Simulation summary

Crystal & Space group & Theory & Result \\
\hline
monoclinic CuNiO₂ & C2/m, No. 12 & SevenNet-0 (machine-learned potential) & cell volume 87.43 Å³; number of atoms in the cell 8 \\
monoclinic GdCuHg₇Zn₇Se₈S₈ & Cm, No. 8 & r2SCAN+rVV10 & cell volume (64 atoms) 1539 Å³; volume per atom 24.05 Å³ \\
MgNi2Al & P63/mmc & rev-vdW-DF2 & cell volume (Z = 2) 111.2 Å³ \\
tetragonal MnCo₄ & I4/m, No. 87 & r²SCAN & cell volume (10 atoms) 114.5 Å³; volume per atom 11.45 Å³ \\
BaMgZnGa2 & F222 & PET-OMat-S (machine-learned potential) & cell volume 1460 Å³; number of atoms in the cell 60 \\
monoclinic AgMgAsS₃ & Cc, No. 9 & PBE & cell volume 542.7 Å³; number of formula units Z 4 \\
hexagonal Au₇Cu₂ & P6̄2m, No. 189 & PBEsol & cell volume (Z = 1) 143.8 Å³; volume per atom 15.98 Å³ \\
CoBiS & Pmn21 & HSE12s & cell volume (Z = 2) 109.6 Å³ \\
tetragonal KYNb₂O₆ & I4̄2m, No. 121 & r²SCAN & cell volume (20 atoms) 251.0 Å³; volume per atom 12.55 Å³ \\
monoclinic C₁₂H₁₄I₂N₂ & P2₁/c, No. 14 & r2SCAN+rVV10 & cell volume 687.0 Å³; number of atoms in the cell 60; volume per atom 11.45 Å³ \\
monoclinic Ag₁₀Cu₂Sn₃Sb & Pm, No. 6 & r²SCAN & cell volume 291.3 Å³; number of atoms in the cell 16 \\
hexagonal CaAs & P6̄2m, No. 189 & MACE-MPA-0 (machine-learned potential) & cell volume 317.5 Å³; number of atoms in the cell 12 \\